Computed values

r²SCAN with HSE06 band edges run on Ag1 As1 O6 Te1 [P-31c], oxygen monovacancy, in equilibrium with the phases into which the crystal would decompose (remark: further charges may be stable) finished: defect formation energy with EF halfway between the VBM and CBM = 1.44 eV
HSE06 hybrid DFT run on diiron carbide [Pnnm] finished: total magnetic moment per atom = 1.53 μB/atom [experiment: Fe2C (ε): saturation moment per atom = 1.15 μB]